{"compound": "Mn₂NbN₃", "space_group": "Cc", "method": "r²SCAN", "total magnetic moment [μB/formula unit]": 0.00}
{"compound": "NaGaH₄", "space_group": "Cmcm", "method": "r2SCANh", "magnetic moment [μB per formula unit]": 0.00}
{"compound": "Lu2Zn2O5", "space_group": "R-3m", "method": "r²SCAN", "net magnetic moment [μB/formula unit]": 0.00}
{"compound": "MgHg₂Te₃", "space_group": "Cc", "method": "r2SCAN+rVV10", "total magnetic moment [μB per formula unit]": 0.00}
{"compound": "LuMn₂Ge₂", "space_group": "I4/mmm", "method": "r²SCAN", "remark": "other calculations of this phase find no net moment", "total magnetic moment [μB per formula unit]": 4.98}
{"compound": "Pt₁₁Te₁₃", "space_group": "P3m1", "method": "r2SCAN+rVV10", "total magnetic moment [μB/formula unit]": 0.00}
{"compound": "SrMnGe", "space_group": "P4/nmm", "method": "r²SCAN", "remark": "other calculations of this phase find no net moment", "magnetic moment [μB/formula unit]": 3.14}
{"compound": "LiGeON", "space_group": "Pca21", "method": "PBE0", "total spin moment [μB per formula unit]": 0.00}